[r2SCAN] VTiB4 (space group P6/mmm, #191): ρ(300 K) for 8 nm × 8 nm wire from r2SCAN = 21.4 micro-ohm cm
[r2SCAN] TaTi3C4 (space group Pm-3m, #221): ρ(300 K) for 8 nm × 8 nm wire from r2SCAN = 20.8 micro-ohm cm